Computed values

Compound; Symmetry; Theory; Result
YAgTeS; P2₁; r2SCAN+rVV10 shifted to the HSE06 gap; "refractive index at 589 nm (at 33° from c) 3.39; refractive index at 589 nm (at 31° from a) 3.45; refractive index at 589 nm (along b) 3.47"
La₄As₃; I4̄3d; r2SCAN+rVV10; colour CIELAB (L*) 60